First-principles data

* La4N2Se3 in C2/c, electrons: r2SCAN + spin-orbit coupling Seebeck coefficient at 600 K (doping 1e+18 per cm³) -640 μV/K, Seebeck coefficient at 600 K (doping 1e+19 per cm³) -441 μV/K, Seebeck coefficient at 600 K (doping 1e+20 per cm³) -244 μV/K, Seebeck coefficient at 600 K (doping 1e+21 per cm³) -60 μV/K
* ordered BaTe0.5Se1.5 in Immm, electrons: HSE06 + spin-orbit coupling Seebeck coefficient at 600 K (doping 1e+18 per cm³) -2 μV/K, Seebeck coefficient at 600 K (doping 1e+19 per cm³) -2 μV/K, Seebeck coefficient at 600 K (doping 1e+20 per cm³) -1 μV/K, Seebeck coefficient at 600 K (doping 1e+21 per cm³) -1 μV/K
* Ge2TeSe in R-3m, holes: r2SCAN + spin-orbit coupling (remark: The undoped crystal's own electrons and holes change the coefficient by 10 μV/K or more up to 10¹⁸ per cm³ at 600 K and up to 10¹⁹ at 900 K, and the second set's often at heavier doping and lower temperature too. Those values hang on the gap, and on giving electrons and holes the same relaxation time. r2SCAN usually makes a gap too narrow. HSE06 gives these bands a gap of 0.44 eV) Seebeck coefficient at 600 K (doping 1e+18 per cm³) 142 μV/K, Seebeck coefficient at 600 K (doping 1e+19 per cm³) 173 μV/K, Seebeck coefficient at 600 K (doping 1e+20 per cm³) 141 μV/K
* BiMgVO5 in P21/c, holes: HSE06 + spin-orbit coupling Seebeck coefficient at 600 K (doping 1e+18 per cm³) 804 μV/K, Seebeck coefficient at 600 K (doping 1e+19 per cm³) 605 μV/K, Seebeck coefficient at 600 K (doping 1e+20 per cm³) 407 μV/K, Seebeck coefficient at 600 K (doping 1e+21 per cm³) 206 μV/K
* Cu2ZrTe3 in C2/m, holes: r2SCAN + spin-orbit coupling (remark: The undoped crystal's own electrons and holes change the coefficient by 10 μV/K or more up to 10¹⁹ per cm³ at 300 K, up to 10²⁰ at 600 K and up to 10²⁰ at 900 K, and the second set's often at heavier doping and lower temperature too. Those values, of which some even have their sign reversed, hang on the overlap, and on giving electrons and holes the same relaxation time. r2SCAN can close a real gap. HSE06 gives these bands a gap of 0.19 eV) Seebeck coefficient at 600 K (doping 1e+18 per cm³) -7 μV/K, Seebeck coefficient at 600 K (doping 1e+19 per cm³) 1 μV/K, Seebeck coefficient at 600 K (doping 1e+20 per cm³) 58 μV/K, Seebeck coefficient at 600 K (doping 1e+21 per cm³) 50 μV/K
* Mg2TiTa2N6 in C2/m, electrons: r2SCAN + spin-orbit coupling (remark: The undoped crystal's own electrons and holes change the coefficient by 10 μV/K or more up to 10¹⁸ per cm³ at 900 K, and the second set's often at heavier doping and lower temperature too. Those values hang on the gap, and on giving electrons and holes the same relaxation time. r2SCAN usually makes a gap too narrow. HSE06 gives these bands a gap of 1.65 eV) Seebeck coefficient at 600 K (doping 1e+18 per cm³) -593 μV/K, Seebeck coefficient at 600 K (doping 1e+19 per cm³) -398 μV/K, Seebeck coefficient at 600 K (doping 1e+20 per cm³) -223 μV/K, Seebeck coefficient at 600 K (doping 1e+21 per cm³) -92 μV/K
* BaPt4As6 in C2/c, electrons: r2SCAN + spin-orbit coupling (remark: The undoped crystal's own electrons and holes change the coefficient by 10 μV/K or more up to 10¹⁸ per cm³ at 600 K and up to 10¹⁹ at 900 K, and the second set's often at heavier doping and lower temperature too. Those values hang on the gap, and on giving electrons and holes the same relaxation time. r2SCAN usually makes a gap too narrow. HSE06 gives these bands a gap of 0.64 eV) Seebeck coefficient at 600 K (doping 1e+18 per cm³) -324 μV/K, Seebeck coefficient at 600 K (doping 1e+19 per cm³) -315 μV/K, Seebeck coefficient at 600 K (doping 1e+20 per cm³) -144 μV/K, Seebeck coefficient at 600 K (doping 1e+21 per cm³) -50 μV/K
* ordered CdTe0.75Se0.25 in Pmm2, holes: r2SCAN + spin-orbit coupling (remark: The undoped crystal's own electrons and holes change the coefficient by 10 μV/K or more up to 10¹⁸ per cm³ at 900 K, and the second set's often at heavier doping and lower temperature too. Those values hang on the gap, and on giving electrons and holes the same relaxation time. r2SCAN usually makes a gap too narrow. HSE06 gives these bands a gap of 1.16 eV) Seebeck coefficient at 600 K (doping 1e+18 per cm³) 567 μV/K, Seebeck coefficient at 600 K (doping 1e+19 per cm³) 372 μV/K, Seebeck coefficient at 600 K (doping 1e+20 per cm³) 193 μV/K, Seebeck coefficient at 600 K (doping 1e+21 per cm³) 59 μV/K
* rucklidgeite (PbBi2Te4) in R-3m, holes: HSE06 + spin-orbit coupling Seebeck coefficient at 600 K (doping 1e+18 per cm³) 42 μV/K, Seebeck coefficient at 600 K (doping 1e+19 per cm³) 162 μV/K, Seebeck coefficient at 600 K (doping 1e+20 per cm³) 187 μV/K
* Na2Sb2(C2O4)F6 in C2/c, electrons: r2SCAN + spin-orbit coupling (remark: The electrons are so heavy that they may hop rather than move in bands, which the calculation assumes) Seebeck coefficient at 600 K (doping 1e+18 per cm³) -748 μV/K, Seebeck coefficient at 600 K (doping 1e+19 per cm³) -549 μV/K, Seebeck coefficient at 600 K (doping 1e+20 per cm³) -351 μV/K, Seebeck coefficient at 600 K (doping 1e+21 per cm³) -150 μV/K
* LiMgAuSn in F-43m, holes: r2SCAN + spin-orbit coupling (remark: The undoped crystal's own electrons and holes change the coefficient by 10 μV/K or more up to 10²⁰ per cm³ at 300 K, up to 10²¹ at 600 K and up to 10²¹ at 900 K, and the second set's often at heavier doping and lower temperature too. Those values, of which some even have their sign reversed, hang on the overlap, and on giving electrons and holes the same relaxation time. r2SCAN can close a real gap. HSE06 gives these bands no gap) Seebeck coefficient at 600 K (doping 1e+18 per cm³) -1 μV/K, Seebeck coefficient at 600 K (doping 1e+19 per cm³) -1 μV/K, Seebeck coefficient at 600 K (doping 1e+20 per cm³) -1 μV/K, Seebeck coefficient at 600 K (doping 1e+21 per cm³) 3 μV/K
* half-Heusler ZrNiGe in F-43m, electrons: HSE06 + spin-orbit coupling Seebeck coefficient at 600 K (doping 1e+18 per cm³) -631 μV/K, Seebeck coefficient at 600 K (doping 1e+19 per cm³) -438 μV/K, Seebeck coefficient at 600 K (doping 1e+20 per cm³) -244 μV/K, Seebeck coefficient at 600 K (doping 1e+21 per cm³) -85 μV/K
* cesium metaborate in R-3c, electrons: r2SCAN + spin-orbit coupling Seebeck coefficient at 600 K (doping 1e+18 per cm³) -504 μV/K, Seebeck coefficient at 600 K (doping 1e+19 per cm³) -308 μV/K, Seebeck coefficient at 600 K (doping 1e+20 per cm³) -132 μV/K
* K2SrCdSb2 in Pmc21, holes: r2SCAN + spin-orbit coupling (remark: The undoped crystal's own electrons and holes change the coefficient by 10 μV/K or more up to 10¹⁸ per cm³ at 600 K and up to 10¹⁹ at 900 K, and the second set's often at heavier doping and lower temperature too. Those values hang on the gap, and on giving electrons and holes the same relaxation time. r2SCAN usually makes a gap too narrow. HSE06 gives these bands a gap of 0.73 eV) Seebeck coefficient at 600 K (doping 1e+18 per cm³) 525 μV/K, Seebeck coefficient at 600 K (doping 1e+19 per cm³) 344 μV/K, Seebeck coefficient at 600 K (doping 1e+20 per cm³) 168 μV/K, Seebeck coefficient at 600 K (doping 1e+21 per cm³) 47 μV/K
* BaAl2As2 in P21/c, holes: HSE06 + spin-orbit coupling Seebeck coefficient at 600 K (doping 1e+18 per cm³) 632 μV/K, Seebeck coefficient at 600 K (doping 1e+19 per cm³) 434 μV/K, Seebeck coefficient at 600 K (doping 1e+20 per cm³) 240 μV/K, Seebeck coefficient at 600 K (doping 1e+21 per cm³) 77 μV/K
* La2SnO5 in Pbam, holes: HSE06 + spin-orbit coupling Seebeck coefficient at 600 K (doping 1e+18 per cm³) 736 μV/K, Seebeck coefficient at 600 K (doping 1e+19 per cm³) 538 μV/K, Seebeck coefficient at 600 K (doping 1e+20 per cm³) 341 μV/K, Seebeck coefficient at 600 K (doping 1e+21 per cm³) 157 μV/K
* tin(II) telluride in Pnma, holes: HSE06 + spin-orbit coupling Seebeck coefficient at 600 K (doping 1e+18 per cm³) 143 μV/K, Seebeck coefficient at 600 K (doping 1e+19 per cm³) 280 μV/K, Seebeck coefficient at 600 K (doping 1e+20 per cm³) 122 μV/K, Seebeck coefficient at 600 K (doping 1e+21 per cm³) 40 μV/K
* K2B6H6 in Fm-3m, electrons: HSE06 + spin-orbit coupling Seebeck coefficient at 600 K (doping 1e+18 per cm³) -729 μV/K, Seebeck coefficient at 600 K (doping 1e+19 per cm³) -531 μV/K, Seebeck coefficient at 600 K (doping 1e+20 per cm³) -337 μV/K, Seebeck coefficient at 600 K (doping 1e+21 per cm³) -175 μV/K
* iridium(III) bromide in C2/m, holes: r2SCAN + spin-orbit coupling Seebeck coefficient at 600 K (doping 1e+18 per cm³) 773 μV/K, Seebeck coefficient at 600 K (doping 1e+19 per cm³) 575 μV/K, Seebeck coefficient at 600 K (doping 1e+20 per cm³) 376 μV/K, Seebeck coefficient at 600 K (doping 1e+21 per cm³) 178 μV/K
* HoP5 in P21/m, holes: r2SCAN + spin-orbit coupling (remark: The undoped crystal's own electrons and holes change the coefficient by 10 μV/K or more up to 10¹⁹ per cm³ at 600 K and up to 10²⁰ at 900 K, and the second set's often at heavier doping and lower temperature too. Those values, of which some even have their sign reversed, hang on the gap, and on giving electrons and holes the same relaxation time. r2SCAN usually makes a gap too narrow. In the DFT code and without spin-orbit coupling, HSE06 gives these bands a gap of 0.67 eV) Seebeck coefficient at 600 K (doping 1e+18 per cm³) -33 μV/K, Seebeck coefficient at 600 K (doping 1e+19 per cm³) 292 μV/K, Seebeck coefficient at 600 K (doping 1e+20 per cm³) 198 μV/K, Seebeck coefficient at 600 K (doping 1e+21 per cm³) 92 μV/K
* Ba2TbSbO6 in Fm-3m, electrons: HSE06 Seebeck coefficient at 600 K (doping 1e+18 per cm³) -459 μV/K, Seebeck coefficient at 600 K (doping 1e+19 per cm³) -266 μV/K, Seebeck coefficient at 600 K (doping 1e+20 per cm³) -109 μV/K
* Y3NbO7 in C2221, electrons: r2SCAN + spin-orbit coupling Seebeck coefficient at 600 K (doping 1e+18 per cm³) -698 μV/K, Seebeck coefficient at 600 K (doping 1e+19 per cm³) -500 μV/K, Seebeck coefficient at 600 K (doping 1e+20 per cm³) -306 μV/K, Seebeck coefficient at 600 K (doping 1e+21 per cm³) -132 μV/K
* AgAsO3 in C2/m, holes: HSE06 + spin-orbit coupling Seebeck coefficient at 600 K (doping 1e+18 per cm³) 695 μV/K, Seebeck coefficient at 600 K (doping 1e+19 per cm³) 497 μV/K, Seebeck coefficient at 600 K (doping 1e+20 per cm³) 300 μV/K, Seebeck coefficient at 600 K (doping 1e+21 per cm³) 116 μV/K
* ordered GeSe0.75S0.25 in Pmn21, electrons: HSE06 + spin-orbit coupling Seebeck coefficient at 600 K (doping 1e+18 per cm³) -611 μV/K, Seebeck coefficient at 600 K (doping 1e+19 per cm³) -415 μV/K, Seebeck coefficient at 600 K (doping 1e+20 per cm³) -234 μV/K, Seebeck coefficient at 600 K (doping 1e+21 per cm³) -95 μV/K
* Mg2ScNbN4 in P2/m, holes: r2SCAN + spin-orbit coupling (remark: The undoped crystal's own electrons and holes change the coefficient by 10 μV/K or more up to 10¹⁸ per cm³ at 600 K and up to 10¹⁹ at 900 K, and the second set's often at heavier doping and lower temperature too. Those values, of which some even have their sign reversed, hang on the gap, and on giving electrons and holes the same relaxation time. r2SCAN usually makes a gap too narrow. HSE06 gives these bands a gap of 1.08 eV) Seebeck coefficient at 600 K (doping 1e+18 per cm³) 489 μV/K, Seebeck coefficient at 600 K (doping 1e+19 per cm³) 463 μV/K, Seebeck coefficient at 600 K (doping 1e+20 per cm³) 280 μV/K, Seebeck coefficient at 600 K (doping 1e+21 per cm³) 131 μV/K
* rubidium tetracyanoplatinate(II) in Imma, holes: r2SCAN + spin-orbit coupling Seebeck coefficient at 600 K (doping 1e+18 per cm³) 685 μV/K, Seebeck coefficient at 600 K (doping 1e+19 per cm³) 486 μV/K, Seebeck coefficient at 600 K (doping 1e+20 per cm³) 286 μV/K, Seebeck coefficient at 600 K (doping 1e+21 per cm³) 69 μV/K
* iodyl fluoride in P212121, electrons: r2SCAN + spin-orbit coupling Seebeck coefficient at 600 K (doping 1e+18 per cm³) -613 μV/K, Seebeck coefficient at 600 K (doping 1e+19 per cm³) -415 μV/K, Seebeck coefficient at 600 K (doping 1e+20 per cm³) -220 μV/K, Seebeck coefficient at 600 K (doping 1e+21 per cm³) -71 μV/K
* Zn3WN4 in I-42m, holes: HSE06 + spin-orbit coupling Seebeck coefficient at 600 K (doping 1e+18 per cm³) 764 μV/K, Seebeck coefficient at 600 K (doping 1e+19 per cm³) 565 μV/K, Seebeck coefficient at 600 K (doping 1e+20 per cm³) 368 μV/K, Seebeck coefficient at 600 K (doping 1e+21 per cm³) 178 μV/K
* BaZnSi3O8 in P-1, electrons: HSE06 + spin-orbit coupling Seebeck coefficient at 600 K (doping 1e+18 per cm³) -487 μV/K, Seebeck coefficient at 600 K (doping 1e+19 per cm³) -292 μV/K, Seebeck coefficient at 600 K (doping 1e+20 per cm³) -119 μV/K
* silver aluminum oxide in P63/mmc, electrons: r2SCAN + spin-orbit coupling Seebeck coefficient at 600 K (doping 1e+18 per cm³) -533 μV/K, Seebeck coefficient at 600 K (doping 1e+19 per cm³) -337 μV/K, Seebeck coefficient at 600 K (doping 1e+20 per cm³) -157 μV/K
* Ba2PbUO6 in Fm-3m, electrons: r2SCAN + spin-orbit coupling (remark: The undoped crystal's own electrons and holes change the coefficient by 10 μV/K or more up to 10¹⁹ per cm³ at 600 K and up to 10²⁰ at 900 K, and the second set's often at heavier doping and lower temperature too. Those values, of which some even have their sign reversed, hang on the gap, and on giving electrons and holes the same relaxation time. r2SCAN usually makes a gap too narrow. HSE06 gives these bands a gap of 2.46 eV; The electrons are so heavy that they may hop rather than move in bands, which the calculation assumes) Seebeck coefficient at 600 K (doping 1e+18 per cm³) 556 μV/K, Seebeck coefficient at 600 K (doping 1e+19 per cm³) -569 μV/K, Seebeck coefficient at 600 K (doping 1e+20 per cm³) -406 μV/K, Seebeck coefficient at 600 K (doping 1e+21 per cm³) -201 μV/K
* CaY2Te4 in P2/m, holes: HSE06 + spin-orbit coupling Seebeck coefficient at 600 K (doping 1e+18 per cm³) 501 μV/K, Seebeck coefficient at 600 K (doping 1e+19 per cm³) 310 μV/K, Seebeck coefficient at 600 K (doping 1e+20 per cm³) 154 μV/K, Seebeck coefficient at 600 K (doping 1e+21 per cm³) 46 μV/K